Calculations on LiNbO3-type ZnSnO3 (space group R3c) with r2SCAN meta-GGA yield a thermal pressure slope ∂Pth/∂T along a at 300 K of 4.3 MPa/K, a thermal pressure coefficient along the b axis at 300 K of 4.3 MPa/K and a thermal pressure coefficient along the c axis at 300 K of 4.0 MPa/K.

Calculations on B (space group Pnnm) with r2SCAN meta-GGA yield a thermal pressure slope ∂Pth/∂T along a at 300 K of 2.3 MPa/K, a thermal pressure coefficient along the b axis at 300 K of 2.5 MPa/K and a thermal pressure coefficient along the c axis at 300 K of 3.8 MPa/K.